Calculated properties

## ThScIn6 (No. 225)
r2SCAN+rVV10 results
formation energy per atom: -0.40 eV per atom

## CuRhO2 (No. 194), hydrogen interstitial (H_i)
the study of a defect (r2SCAN, against HSE06's band edges) results
ΔEf of the defect at midgap under optimal growth conditions for its formation: 1.53 eV
formation energy of interstitial H⁺ with the Fermi level at the valence band maximum: 0.89 eV